Simulation summary

According to r²SCAN, MgMnMo$_2$O$_8$ in P$\bar{1}$ (superlattice period 2 + 2) (remark: not the ground state) has a Mn–neighbour distance averaged over the 6 closest atoms of 2.123 Å.